Calculated properties

WSc6O12 (R-3), Cl replacing O, site 18f at 0.02 0.18 0.88
functional: r²SCAN with HSE06 band edges
remark: further charges may be stable
number of unpaired spins in charge state +1: 0.00
number of unpaired spins in charge state 0: 1

LiNbO3-type TiZnO3 (R3c), Sc replacing Zn, 1 in 8
functional: optB86b-vdW
remark: doubtful: it includes the strain energy of another functional's geometry
substitutional energy: -4.20 eV

LiF (100) (Fm-3m)/SiS2 (010) (Ibam) junction
functional: r²SCAN+rVV10
work of separation (WoS): 0.196 J/m²
shortest nearest-neighbor distance across the interface: 3.09 Å
interface dipole (ID): 0.168 eV

Y4MgCu (F-43m)
functional: DFT (r2SCAN)
mass density: 4.43 g/cc